Calculated properties

cubic Cr3B7O13I [F-43c, cubic] was studied in r2SCAN+U, where its mean on-site interatomic force constant (IFC) for Cr equals 192 N/m, its mean on-site interatomic force constant (IFC) for B equals 515 N/m, its mean on-site interatomic force constant (IFC) for O equals 420 N/m and its mean on-site interatomic force constant (IFC) for I equals 77 N/m. Within r2SCAN+rVV10, tetragonal copper indium telluride [I-42d, tetragonal] is found to have a mean on-site interatomic force constant (IFC) for Cu of 66 N/m, a mean on-site interatomic force constant (IFC) for In of 113 N/m and a mean on-site interatomic force constant (IFC) for Te of 122 N/m. hexagonal Rb3Mo2Br9 [P6_3/mmc, hexagonal] was studied in r2SCAN+U+rVV10, where its mean on-site interatomic force constant (IFC) for Rb equals 16 N/m, its mean on-site interatomic force constant (IFC) for Mo equals 216 N/m and its mean on-site interatomic force constant (IFC) for Br equals 68 N/m. tetragonal rhenium nitride tetrachloride [I4, tetragonal] was studied in r2SCAN+rVV10, where its mean on-site interatomic force constant (IFC) for Re equals 606 N/m, its mean on-site interatomic force constant (IFC) for N equals 392 N/m and its mean on-site interatomic force constant (IFC) for Cl equals 109 N/m. Within r2SCAN+U, triclinic CuNi9O10 [P-1, triclinic] is found to have a mean on-site interatomic force constant (IFC) for Cu of 178 N/m, a mean on-site interatomic force constant (IFC) for Ni of 203 N/m and a mean on-site interatomic force constant (IFC) for O of 167 N/m. Within r²SCAN, CaMnOS [Cmc21] is found to have a mean on-site interatomic force constant (IFC) for Ca of 107 N/m, a mean on-site interatomic force constant (IFC) for Mn of 146 N/m, a mean on-site interatomic force constant (IFC) for O of 161 N/m and a mean on-site interatomic force constant (IFC) for S of 106 N/m. Within r²SCAN, orthorhombic Ba3Nb16O23 [Cmmm, orthorhombic] is found to have a mean on-site interatomic force constant (IFC) for Ba of 83 N/m, a mean on-site interatomic force constant (IFC) for Nb of 305 N/m and a mean on-site interatomic force constant (IFC) for O of 188 N/m. tetragonal LaScSb [I4/mmm, tetragonal] was studied in r2SCAN+rVV10, where its mean on-site interatomic force constant (IFC) for La equals 85 N/m, its mean on-site interatomic force constant (IFC) for Sc equals 80 N/m and its mean on-site interatomic force constant (IFC) for Sb equals 100 N/m. trigonal Ba3TiNb2O9 [P-3m1, trigonal] was studied in r2SCAN+U, where its mean on-site interatomic force constant (IFC) for Ba equals 111 N/m, its mean on-site interatomic force constant (IFC) for Ti equals 245 N/m, its mean on-site interatomic force constant (IFC) for Nb equals 361 N/m and its mean on-site interatomic force constant (IFC) for O equals 150 N/m. RbVO2(IO3)2 [P-1] was studied in r²SCAN, where its mean on-site interatomic force constant (IFC) for Rb equals 28 N/m, its mean on-site interatomic force constant (IFC) for V equals 680 N/m, its mean on-site interatomic force constant (IFC) for I equals 583 N/m and its mean on-site interatomic force constant (IFC) for O equals 232 N/m. triclinic Ba3Sb2O6 [P-1, triclinic] was studied in r²SCAN, where its mean on-site interatomic force constant (IFC) for Ba equals 93 N/m, its mean on-site interatomic force constant (IFC) for Sb equals 395 N/m and its mean on-site interatomic force constant (IFC) for O equals 152 N/m. Within r²SCAN, monoclinic Cs2PaF7 [C2/c, monoclinic] is found to have a mean on-site interatomic force constant (IFC) for Cs of 37 N/m, a mean on-site interatomic force constant (IFC) for Pa of 491 N/m and a mean on-site interatomic force constant (IFC) for F of 92 N/m.